Task: estimate the r2SCAN+rVV10 result for C₃H₃KO₃ [P2₁/c].
Answer: m*_DOS,h 14 mₑ, valence band effective density of states N_v at 300 K 1.3e+21 per cm³ and valence-band separation E_v1 − E_v2 0.00 eV

Q: What does r2SCAN+U+rVV10 give for PbMn₂I₆ [C2/m]?
A: The m*_DOS,h is 2.4 mₑ, the valence band effective density of states N_v at 300 K is 9.1e+19 per cm³ and the separation of the two highest valence bands in the VBM spin channel is 0.00 eV.

Task: estimate the r2SCAN+rVV10 result for ScPSe2S2 [P-1].
Answer: m*_DOS,h 2.8 mₑ, valence band effective density of states N_v at 300 K 1.2e+20 per cm³ and valence-band separation E_v1 − E_v2 0.23 eV